- Mg3AsCl3 (space group Pm-3m): N12 unit-cell volume (7 atoms) 143.0 Å³, volume per atom 20.43 Å³
- PdCoSi (space group P4/nmm): MS-B86bl unit cell volume (Z = 2) 80.59 Å³, volume per atom 13.43 Å³
- Sn2K2S5 (space group C2/c): SCAN volume of the conventional unit cell 958.0 Å³, number of formula units Z 4
- NbHf2Co2N5 (space group Cm): DFT (r2SCAN) volume of the conventional unit cell 218.0 Å³, number of formula units Z 2
- NbMo (space group C2/m): DFT-PBEsol unit cell volume (12 atoms) 195.9 Å³
- SnY4La4Ge3S2 (space group Amm2): MACE-MPA-0 (machine-learned potential) unit-cell volume 825.1 Å³, number of atoms in the cell 28, volume per atom 29.47 Å³
- Al2CuAg2 (space group I4mm): vdW-DF3-opt1 unit cell volume 152.7 Å³, number of formula units Z 2
- Lu4O4NCl (space group P-3m1): DFT-PBE volume of the unit cell (10 atoms) 150.9 Å³